crystal & space group & theory & longitudinal e$_{max}$ [C/m²] & largest longitudinal piezoelectric charge coefficient [pC/N] & maximum shear piezoelectric response d$_{shear}$ [pC/N] & hydrostatic d coefficient magnitude [pC/N] & longitudinal g$_{max}$ [mV m/N] & max. coupling kt² [%] \\
\hline
YCa$_2$SbO$_6$ & No. 146 & r²SCAN & 1.54 & 12.7 & 11.7 & 5.7 & 77.4 & 8.7 \\